Computed values

GaTa₃O₉ (gallium tantalum oxide) (Pmma, orthorhombic); r²SCAN; unit cell volume: 314.3 Å³; number of atoms in the cell: 26; volume per atom: 12.09 Å³
lutetium tellurate (P4₂/mnm, tetragonal); HSE; cell volume V: 235.1 Å³; number of atoms in the cell: 18
Mo₄W₅ intermetallic (P3̄m1, trigonal); HISS+SOC; cell volume: 140.3 Å³; number of atoms in the cell: 9
Nb₂MoRu₄Ir intermetallic (P4/mmm, tetragonal); MACE-MPA-0 (machine-learned potential); unit cell volume (8 atoms): 123.3 Å³
DyWN₂ (dysprosium tungsten nitride) (C2/m, monoclinic); r²SCAN; cell volume V: 191.4 Å³; number of formula units Z: 4; volume per atom: 11.96 Å³
ordered Ge₀.₉Si₀.₁ (R3m, rhombohedral); GGA-PBEsol; conventional cell volume (hexagonal axes, 30 atoms): 675.1 Å³
Sr₄As₂ClBr (P1̄, triclinic); r²SCAN; conventional cell volume: 507.8 Å³; number of formula units Z: 2
MgTiCuIn (P4mm); r2SCAN+rVV10; volume of the unit cell (4 atoms): 69.36 Å³